Co₄DyB (space group #191)
functional: r²SCAN
volume of the conventional unit cell: 146.6 Å³
number of atoms in the cell: 12

InCuHf₂ (space group #139)
functional: GGA-PBEsol
volume of the conventional unit cell: 295.2 Å³
number of atoms in the cell: 16
volume per atom: 18.45 Å³

distorted-rutile niobium dioxide (space group #88)
functional: r2SCAN0
volume of the conventional unit cell: 1108 Å³
number of atoms in the cell: 96
volume per atom: 11.54 Å³

ZnCd₂Mg₂Se₅ (space group #44)
functional: PET-OMat-S (machine-learned potential)
volume of the conventional unit cell: 547.6 Å³
number of formula units Z: 2

MoZrN (space group #129)
functional: r²SCAN
volume of the conventional unit cell: 80.76 Å³
number of formula units Z: 2

La2MnIr3 (space group R-3m)
functional: r²SCAN
volume of the conventional unit cell (hexagonal axes): 344.0 Å³
number of atoms in the cell: 18
volume per atom: 19.11 Å³

Zn₂Pt₃Hf (space group #123)
functional: r2SCAN-L
remark: doubtful: it relaxed to a cell whose proportions differ from the given one's by over 8%
volume of the conventional unit cell: 94.67 Å³
number of formula units Z: 1

KCuZnF6 (space group F-43m)
functional: r²SCAN
volume of the conventional unit cell (36 atoms): 475.9 Å³

Ba4NpTa3O12 (space group Im-3m)
functional: r²SCAN
volume of the conventional unit cell (40 atoms): 585.6 Å³

ZnCo₃Mn₂ (space group #65)
functional: r²SCAN
volume of the conventional unit cell (12 atoms): 142.6 Å³
volume per atom: 11.88 Å³

In₃CuSi₂ (space group #1)
functional: r²SCAN
volume of the conventional unit cell: 1578 Å³
number of atoms in the cell: 72

Ti2Re (space group P-3m1)
functional: r²SCAN
volume of the conventional unit cell: 46.81 Å³
number of atoms in the cell: 3
volume per atom: 15.60 Å³

TiNiPd2 (space group F222)
functional: r²SCAN
volume of the conventional unit cell: 220.1 Å³
number of formula units Z: 4

AgSeO₃ (space group #2)
functional: r2SCAN+D3(BJ)
volume of the conventional unit cell: 159.4 Å³
number of atoms in the cell: 10

AlNbTi (space group #194)
functional: DFT-LDA
volume of the conventional unit cell (Z = 2): 95.32 Å³
volume per atom: 15.89 Å³

Al₃MgCa₂ (space group #166)
functional: r²SCAN
volume of the conventional unit cell (hexagonal axes, 18 atoms): 407.9 Å³